First-principles data

Calculations on Re3 Ta2 (R-3m) with GGA-PBEsol (remark: without LO-TO splitting) yield a highest Γ-point phonon frequency of 200 cm⁻¹.